Computed values

trigonal Zn2SSe (P3m1, No. 156) by DFT (PBEsol) -> volume of the unit cell 166.5 Å³, number of formula units Z 2, volume per atom 20.81 Å³
Na2LaTiO4 (P2/c) by DFT (r2SCAN) -> volume of the unit cell (Z = 2) 214.9 Å³, volume per atom 13.43 Å³
orthorhombic TiNbNi2Al4 (Pmm2, No. 25) by hybrid DFT (HSE06) -> volume of the unit cell (Z = 1) 114.3 Å³, volume per atom 14.29 Å³
InAl2N3 (P3m1) by DFT (PBE) -> volume of the unit cell (Z = 1) 74.14 Å³
rhombohedral titanium mononitride (TiN) (R3m, No. 160) by DFT (LDA) -> volume of the unit cell (hexagonal axes) 110.3 Å³, number of formula units Z 6
monoclinic Pd5As (C2/m, No. 12) by DFT (r2SCAN) -> volume of the unit cell 362.6 Å³, number of atoms in the cell 24
tetragonal VNi2Ga (P4/mmm, No. 123) by DFT (r2SCAN) -> volume of the unit cell 47.22 Å³, number of atoms in the cell 4
rhombohedral V4Pt (R-3m, No. 166) by DFT (PBEsol) -> volume of the unit cell (hexagonal axes) 199.6 Å³, number of formula units Z 3, volume per atom 13.31 Å³